Computed values

At the r2SCAN+rVV10 with HSE06 band edges level, substitutional iron on the tin site (Fe_{Sn}) in tetragonal SnMgSb₂ [I4̄2d] shows a (−/0) acceptor level above the valence band of 0.14 eV, a (−/0) acceptor level below the conduction band of 0.88 eV, a (2−/−) double acceptor level above the valence band of 0.93 eV and a (2−/−) double acceptor level below the conduction band of 0.10 eV.
At the hybrid DFT (HSE06) level, Zn on Cu's site in CuZn2AlSe4 [I-42m] shows a (0/+) donor level above the valence band of 2.21 eV and a (0/+) donor level below the conduction band of 0.02 eV.
At the hybrid DFT (HSE06) level, a hydrogen interstitial neighboring substitutional boron on the silicon site (Hᵢ–B_{Si}) in 4H-silicon carbide [P6₃mc] shows a (−/0) acceptor level above the valence band of 3.12 eV and a (−/0) acceptor level below the conduction band of 0.02 eV.
According to r2SCAN with HSE06 band edges, substitutional chlorine on the sulfur site (Cl_{S}) in rhombohedral beta-copper thiocyanate has a (−/0) acceptor level above the valence band of 0.76 eV and a (−/0) acceptor level below the conduction band of 2.67 eV.
According to DFT (r2SCAN), a hydrogen interstitial neighboring a missing oxygen atom (Hᵢ–v_{O}) in cubic yttrium(III) oxide [Ia3̄] has a (2−/−) double acceptor level above the valence band of 4.75 eV.
According to r2SCAN with HSE06 band edges, a missing calcium atom (v_{Ca}) in monoclinic CaGe₄O₉ [C2] has a (+/2+) double donor level above the valence band of 0.92 eV, a (+/2+) double donor level below the conduction band of 4.25 eV, a (2−/−) double acceptor level above the valence band of 1.98 eV and a (2−/−) double acceptor level below the conduction band of 3.19 eV.
At the hybrid DFT (HSE06) level, substitutional fluorine on the selenium site (F_{Se}) in monoclinic Zr₂SeS₃ [C2/m] shows a (0/+) donor level above the valence band of 1.33 eV and a (0/+) donor level below the conduction band of 0.01 eV.
According to hybrid DFT (HSE06), an oxygen interstitial neighboring substitutional silicon on the lanthanum site (Oᵢ–Si_{La}) in A-type lanthanum(III) oxide has a (2+/3+) triple donor level above the valence band of 0.55 eV, a (2+/3+) triple donor level below the conduction band of 4.76 eV, a (+/2+) double donor level above the valence band of 1.05 eV, a (+/2+) double donor level below the conduction band of 4.26 eV, a (−/+) transition level above the valence band of 1.67 eV and a (−/+) transition level below the conduction band of 3.63 eV.
At the r2SCAN with HSE06 band edges level, substitutional oxygen on the nitrogen site (O_{N}) in hexagonal Zn₃YN₃ [P6₃/mmc] (Wyckoff position 4f (1/3, 2/3, 0.08)) shows a (0/+) donor level above the valence band of 1.84 eV and a (0/+) donor level below the conduction band of 0.01 eV.
At the r2SCAN+rVV10 with HSE06 band edges level, a missing sulfur atom (v_{S}) in trigonal MoWS₄ [P3̄m1] (Wyckoff position 2d (1/3, 2/3, 0.44)) shows a (−/0) acceptor level above the valence band of 0.91 eV, a (−/0) acceptor level below the conduction band of 0.44 eV, a (2−/−) double acceptor level above the valence band of 1.07 eV and a (2−/−) double acceptor level below the conduction band of 0.28 eV.
At the hybrid DFT (HSE06) level, substitutional barium on the potassium site (Ba_{K}) in orthorhombic KCa₄B₃O₉ [Ama2] (remark: further charges may be stable) shows a (−/+) transition level above the valence band of 5.65 eV, a (−/+) transition level below the conduction band of 0.83 eV, a (3−/−) transition level above the valence band of 6.48 eV and a (3−/−) transition level below the conduction band of 0.01 eV.
At the DFT (r2SCAN) level, a missing oxygen atom neighboring substitutional chlorine on the oxygen site (v_{O}–Cl_{O}) in monoclinic zirconium oxide shows a (2+/3+) triple donor level above the valence band of 3.01 eV, a (+/2+) double donor level above the valence band of 3.37 eV, a (0/+) donor level above the valence band of 3.93 eV, a (−/0) acceptor level above the valence band of 4.18 eV and a (2−/−) double acceptor level above the valence band of 4.30 eV.
According to r2SCAN with HSE06 band edges, substitutional fluorine on the tellurium site (F_{Te}) in monoclinic AlCuTeSe [Cc] (remark: further charges may be stable) has a (−/+) transition level above the valence band of 1.39 eV and a (−/+) transition level below the conduction band of 0.77 eV.
According to hybrid DFT (HSE06), substitutional tungsten on the niobium site (W_{Nb}) in monoclinic strontium metaniobate (4e (0.01, 0.53, 0.14)) (remark: further charges may be stable) has a (0/+) donor level above the valence band of 4.03 eV and a (0/+) donor level below the conduction band of 0.50 eV.
According to hybrid DFT (HSE06), a missing selenium atom (v_{Se}) in orthorhombic InBiBa₂Se₅ [Cmc2₁] (Wyckoff position 4a (0, 0.5, 0.91)) (remark: further charges may be stable) has a (0/2+) transition level above the valence band of 1.02 eV and a (0/2+) transition level below the conduction band of 0.76 eV.
According to r2SCAN with HSE06 band edges, substitutional lithium on the strontium site (Li_{Sr}) in monoclinic Ga₄Y₂Sr₆O₁₅ [C2] (Wyckoff position 2a (0, 0, 0)) (remark: further charges may be stable) has a (−/0) acceptor level above the valence band of 1.33 eV and a (−/0) acceptor level below the conduction band of 3.90 eV.
At the hybrid DFT (HSE06) level, Al vacancy in AgCuAl2Te4 [I-42m] (remark: further charges may be stable) shows a (2−/−) double acceptor level above the valence band of 0.55 eV, a (2−/−) double acceptor level below the conduction band of 0.95 eV, a (3−/2−) triple acceptor level above the valence band of 0.96 eV and a (3−/2−) triple acceptor level below the conduction band of 0.53 eV.
At the r2SCAN+rVV10 with HSE06 band edges level, a missing phosphorus atom (v_{P}) in monoclinic Sn₂Mg₂As₃P [C2] shows a (0/+) donor level above the valence band of 0.63 eV, a (0/+) donor level below the conduction band of 0.86 eV, a (−/0) acceptor level above the valence band of 0.85 eV and a (−/0) acceptor level below the conduction band of 0.63 eV.
According to r2SCAN+rVV10 with HSE06 band edges, F on S's site in RbDyS2 [R-3m] (remark: 4f levels left out) has a (0/+) donor level above the valence band of 3.13 eV and a (0/+) donor level below the conduction band of 0.06 eV.
According to hybrid DFT (HSE06), a silicon interstitial (Siᵢ) in rhombohedral silicon oxide phosphate [R3̄] has a (2−/−) double acceptor level above the valence band of 6.65 eV and a (2−/−) double acceptor level below the conduction band of 1.19 eV.
According to r2SCAN with HSE06 band edges, In on S's site in AuInS [P21/c] (remark: further charges may be stable) has a (2+/3+) triple donor level above the valence band of 0.69 eV, a (2+/3+) triple donor level below the conduction band of 0.69 eV, a (+/2+) double donor level above the valence band of 0.80 eV, a (+/2+) double donor level below the conduction band of 0.58 eV, a (0/+) donor level above the valence band of 1.05 eV and a (0/+) donor level below the conduction band of 0.34 eV.
At the DFT (r2SCAN) level, substitutional iridium on the hafnium site (Ir_{Hf}) in a-Hf₀.₁₆₆₇Si₀.₁₆₆₇O₀.₆₆₆₇ (site-averaged) (remark: the same calculation in HSE06 failed its lab check; a learned potential made the glass) shows a (0/+) donor level above the valence band of 1.01 eV, a (−/0) acceptor level above the valence band of 1.82 eV, a (2−/−) double acceptor level above the valence band of 3.15 eV, a (3−/2−) triple acceptor level above the valence band of 3.62 eV and a (3−/−) transition level above the valence band of 3.39 eV.
At the r2SCAN+rVV10 with HSE06 band edges level, C on P's site in zinc-blende InP [F-43m] shows a (−/0) acceptor level above the valence band of 0.04 eV and a (−/0) acceptor level below the conduction band of 1.37 eV. Experimentally, InP (F-43m) has a defect level above the valence band of 41 meV (for C, acceptor, P site) and a defect level above the valence band of 41.3 meV, or 0.0413 eV (for C, acceptor, P site).
According to DD-RSH-CAM, substitutional bromine on the selenium site (Br_{Se}) in orthorhombic Pd₃Nb₂Se₈ [Pbam] (4h site at (0.07, 0.38, 0.5)) (remark: further charges may be stable) has a (0/+) donor level above the valence band of 0.84 eV and a (0/+) donor level below the conduction band of 0.16 eV.
According to r2SCAN with HSE06 band edges, N on O's site in wurtzite BeO [P63mc] has a (0/+) donor level above the valence band of 1.42 eV, a (0/+) donor level below the conduction band of 8.15 eV, a (−/0) acceptor level above the valence band of 2.83 eV and a (−/0) acceptor level below the conduction band of 6.74 eV.
At the hybrid DFT (HSE06) level, Sb on In's site in amorphous In2O3 (mean over sites) (remark: this method failed its lab check; a learned potential made the glass; often metastable) shows a (0/2+) transition level above the valence band of 2.58 eV and a (0/2+) transition level below the conduction band of -0.45 eV.
According to hybrid DFT (HSE06), I vacancy in K3OI [Pm-3m] has a (0/+) donor level above the valence band of 1.13 eV, a (0/+) donor level below the conduction band of 1.24 eV, a (−/0) acceptor level above the valence band of 2.12 eV and a (−/0) acceptor level below the conduction band of 0.25 eV.
According to r2SCAN+rVV10 with HSE06 band edges, a tellurium-on-arsenic antisite defect (Te_{As}) in tetragonal Al₃AgAs₂Te₂ [P4̄m2] has a (−/+) transition level above the valence band of 1.36 eV and a (−/+) transition level below the conduction band of 0.17 eV.
According to DD-RSH-CAM, substitutional potassium on the barium site (K_{Ba}) in monoclinic BaSiP₂O₈ [C2/m] (remark: further charges may be stable) has a (−/0) acceptor level above the valence band of 2.00 eV and a (−/0) acceptor level below the conduction band of 7.90 eV.
According to DD-RSH-CAM, Li on Hg's site in HgCd3Se4 [Pmn21] (remark: further charges may be stable) has a (−/+) transition level above the valence band of 0.10 eV and a (−/+) transition level below the conduction band of 1.46 eV.
According to r2SCAN+rVV10 with HSE06 band edges, substitutional carbon on the nitrogen site (C_{N}) in rhombohedral zirconium nitride bromide [R3̄m] (remark: further charges may be stable) has a (2+/3+) triple donor level above the valence band of 0.25 eV, a (2+/3+) triple donor level below the conduction band of 2.11 eV, a (0/2+) transition level above the valence band of 0.89 eV, a (0/2+) transition level below the conduction band of 1.47 eV, a (−/0) acceptor level above the valence band of 0.90 eV and a (−/0) acceptor level below the conduction band of 1.47 eV.
According to DD-RSH-CAM, an iron interstitial (Feᵢ) in diamond (carbon) has a (+/2+) double donor level above the valence band of 0.31 eV, a (+/2+) double donor level below the conduction band of 5.27 eV, a (0/+) donor level above the valence band of 1.56 eV, a (0/+) donor level below the conduction band of 4.02 eV, a (−/0) acceptor level above the valence band of 4.16 eV and a (−/0) acceptor level below the conduction band of 1.42 eV.